Calculated properties

Li$_3$Ni$_4$IrGa$_2$ [R$\bar{3}$m]
functional: r2SCAN meta-GGA
shear modulus: 67 GPa
Young's modulus E: 172 GPa

AlB2-type LuB2 [P6/mmm]
functional: DFT (PBE)
shear modulus: 176 GPa
Young's modulus E: 397 GPa

RbAu3S2 [P-3m1]
functional: r²SCAN+rVV10
shear modulus: 7 GPa
Young's modulus E: 20 GPa

Li$_3$AgB$_2$ [P3m1]
functional: r2SCAN meta-GGA
shear modulus: 25 GPa
Young's modulus E: 63 GPa

YAu$_8$In [Pm]
functional: DFT (PBE)
shear modulus: 18.2 GPa
Young's modulus E: 52 GPa

monoclinic zirconium oxide
functional: r2SCAN meta-GGA
shear modulus: 92 GPa
Young's modulus E: 237 GPa
observed: shear modulus = 97 GPa (monoclinic, polycrystal, extrapolated to zero porosity), Young's modulus = 240 GPa (monoclinic, ceramic)

HoCoBS [P4/nmm]
functional: DFT (PBE)
shear modulus: 75 GPa
Young's modulus E: 181 GPa

KLa$_4$Ti$_3$NbO$_{15}$ [P$\bar{3}$]
functional: r2SCAN meta-GGA
shear modulus: 78 GPa
Young's modulus E: 202 GPa

Zr$_3$NiPd$_2$Al$_3$ [P$\bar{6}$2m]
functional: r2SCAN meta-GGA
shear modulus: 68 GPa
Young's modulus E: 177 GPa

EuTl [Pm$\bar{3}$m]
functional: r2SCAN meta-GGA
shear modulus: 18.9 GPa
Young's modulus E: 48 GPa

Pt2CuZn [I4/mmm]
functional: r2SCAN meta-GGA
shear modulus: 65 GPa
Young's modulus E: 176 GPa

Mo2CrB2H [P4/mbm]
functional: r2SCAN meta-GGA
shear modulus: 177 GPa
Young's modulus E: 439 GPa

UOsAl [Cmcm]
functional: r2SCAN meta-GGA
shear modulus: 61 GPa
Young's modulus E: 161 GPa

Ni$_7$Ga [Fm$\bar{3}$m]
functional: DFT (PBE)
shear modulus: 82 GPa
Young's modulus E: 215 GPa

ThP$_2$S$_6$ [P4$_2$/m]
functional: r²SCAN+rVV10
shear modulus: 12 GPa
Young's modulus E: 30 GPa

AlF3 [Cmmm]
functional: r2SCAN meta-GGA
shear modulus: 49.1 GPa
Young's modulus E: 124 GPa